r2SCAN predicts that orthorhombic Ca$_{2}$Mg$_{5}$Ag$_{4}$ (space group Fmmm) has a Fermi-level density of states of 0.47 per eV per atom. r2SCAN gives rhombohedral Ag$_{6}$Zn$_{3}$Al$_{2}$ (space group R-3m) a Fermi-level density of states of 0.30 per eV per atom.